BaV10O17 (C2/c), transition: Curie by r²SCAN+U linear response => MFA Curie temperature from linear-response J$_{ij}$ 621 K